First-principles data

r²SCANh run on ordered Zn0.5Hg0.5Se [Cmmm] (remark: doubtful: it includes the strain energy of another functional's geometry) finished: energy of mixing from HgSe and ZnSe in the P42/mnm structure = 15.47 meV/atom